Calculations on MgHgTe2 in P-4m2 (+0.5% biaxial strain in the (001) plane) with BLYP yield a mean atomic volume of 37.9 Å3/atom.
Calculations on O-site F in Si<sub>5</sub>O(PO<sub>4</sub>)<sub>6</sub> in R-3 (site (0.06, 0.21, 0.96), multiplicity 18, Wyckoff letter f) with r²SCAN with HSE06 band edges yield an emission linewidth at 300 K for hole capture by the -1 charge state of 0.92 eV.
With r2SCAN, we obtain for CsCaInO3 in Cmcm an energy spacing of the two uppermost valence bands of 0.00 eV.
With PBEsol, we obtain for Li<sub>3</sub>CoO in R-3m a net magnetization of 0.40 μB per atom.